First-principles data

Q: What does r2SCAN+SOC give for beta-zirconium monosilicide (remark: The undoped crystal's own electrons and holes change the coefficient by 10 μV/K or more up to 10²¹ per cm³ at 300 K, up to 10²¹ at 600 K and up to 10²¹ at 900 K, and the second set's often at heavier doping and lower temperature too. Those values, of which some even have their sign reversed, hang on the overlap, and on giving electrons and holes the same relaxation time. HSE06 gives these bands no gap)?
A: The n<sub>i</sub> at 300 K is 1.5e+21 per cm³, the n<sub>i</sub> at 600 K is 1.6e+21 per cm³ and the n<sub>i</sub> at 900 K is 1.7e+21 per cm³.

Q: What does r2SCAN+SOC give for BiScO4 (space group P2/c)?
A: The n<sub>i</sub> at 900 K is 1.3e+16 per cm³.

Task: estimate the HSE06+SOC result for BaIn<sub>2</sub> (space group Imma).
Answer: n<sub>i</sub> at 300 K 3.4e+20 per cm³, n<sub>i</sub> at 600 K 3.8e+20 per cm³ and n<sub>i</sub> at 900 K 4.4e+20 per cm³

Task: estimate the r2SCAN+SOC result for PtSnS<sub>4</sub> (space group C2/m).
Answer: n<sub>i</sub> at 900 K 5.3e+16 per cm³

Q: What does HSE06+SOC give for indium(I) chloride (InCl) (space group Cmcm)?
A: The n<sub>i</sub> at 900 K is 1e+16 per cm³.

Task: estimate the HSE06+SOC result for α-sodium disulfide.
Answer: n<sub>i</sub> at 900 K 1.2e+15 per cm³

Q: What does r2SCAN+SOC give for SrH2 (space group P63/mmc)?
A: The n<sub>i</sub> at 900 K is 8.1e+14 per cm³.

Task: estimate the r2SCAN+SOC result for germanium disulfide (GeS<sub>2</sub>) (space group P4<sub>2</sub>/nmc).
Answer: n<sub>i</sub> at 900 K 9.2e+15 per cm³